DFT results

According to DFT-r2SCAN, Cu2InGaSe4 in I-4, no. 82 has a B0 of 64 GPa.
According to r²SCAN+rVV10, RaY2O2 in I4/mmm, no. 139 has a B0 of 34 GPa.
At the DFT-r2SCAN level, Co3Ni4Pt in P-6m2, no. 187 shows a B0 of 223 GPa.
At the DFT-r2SCAN level, Pd5GeAs in P4/mmm, no. 123 shows a B0 of 166 GPa.
According to DFT-r2SCAN, Mg4Pt2AlSi in P-6m2 has a B0 of 103 GPa.
According to DFT-r2SCAN, MnPd4 in I4/m, no. 87 has a B0 of 166 GPa.
At the r²SCAN+rVV10 level, K5(O2)Br3 in Pcca shows a B0 of 18 GPa.
At the DFT-HSE06 level, fluorite cadmium(II) fluoride shows a B0 of 104 GPa. In the lab, CdF2 (Fm-3m) shows a bulk modulus of 100.56 GPa (fluorite, 295 K, isothermal, ultrasonic pulse).
According to r²SCAN+rVV10, C13H14Cl2CoN2 in Imm2, no. 44 has a B0 of 16 GPa.
At the r²SCAN+rVV10 level, Be2(BO3)(NO3) in Ama2, no. 40 shows a B0 of 90 GPa.
According to DFT-r2SCAN, vacancy-ordered double perovskite cesium hexachlorostannate(IV) in Fm-3m, no. 225 has a B0 of 12 GPa.
At the DFT-r2SCAN level, WSi12As6 in P-1, no. 2 shows a B0 of 64 GPa.
At the r²SCAN+rVV10 level, La5IrS4 in I4/m shows a B0 of 77 GPa.
At the DFT-r2SCAN level, V2Ni5Pt5 in C2/m, no. 12 shows a B0 of 223 GPa.
According to DFT-r2SCAN, Zr2Co2Zn in Immm, no. 71 has a B0 of 141 GPa.
At the DFT-r2SCAN level, MgZrRhAl in F-43m, no. 216 shows a B0 of 133 GPa.